Calculations on CdZn₄S₃Te₂ (R3m) (+0.75% biaxial strain in the (11-20) plane) with HSE06 yield a calculated lowest direct bandgap of 1.190 eV, a strain energy of 0.909 meV per atom and an average in-plane stress (σ_xx + σ_yy)/2 (tensile > 0) of 0.787 GPa.